Calculated properties

According to spin-polarised G₀W₀@r²SCAN, vanadium fluoride (V$_{2}$F$_{7}$) (space group Imma, No. 74) (start: r²SCAN) has a r²SCAN-based G₀W₀ offset of the lowest unoccupied d level above the conduction band edge of 0.00 eV.